rhombohedral ordered Si$_{0.5}$Sn$_{0.5}$ [R$\bar{3}$m] | DFT (r2SCAN) | average volume per atom: 27.1 A^3/atom
zincblende SnC | DFT (r2SCAN) | average volume per atom: 16.2 A^3/atom